monoclinic Cd$_2$SnSe$_3$S in Cm, +2.4% [001] uniaxial strain by PET-MAD-S 1.6 (machine-learned potential) → average volume per atom 29.3 Å³ per atom
AgAuP3 in C2/m by r2SCAN shifted to the HSE06 gap → calculated E$_{onset}$ − E$_g$ 0.86 eV, direct absorption onset at α = 10 μm⁻¹ 2.03 eV, coefficient of direct absorption for 589 nm light 13 per μm, ideal PCE at 0.5 μm absorber thickness (direct transitions only) 8.4 %